{"formula": "MnNaSi2O6 clinopyroxene", "case": "T/K = 300", "xc": "r2SCAN+U", "a-axis lattice thermal conductivity [W/m·K]": 7.0, "lattice thermal conductivity along [010] [W/m·K]": 7.3, "c-axis lattice thermal conductivity [W/m·K]": 10}